crystal; symmetry; method; principal component of the electric field gradient at the yttrium site [×10²¹ V/m²]; asymmetry parameter of the electric field gradient at Y; principal component of the electric field gradient at the actinium site [×10²¹ V/m²]; asymmetry parameter of the electric field gradient at Ac
monoclinic Rb₃YAc₂S₆ (rubidium yttrium actinium sulfide); C2/m; r²SCAN+rVV10; 1.46; 0.04; 17.3; 0.00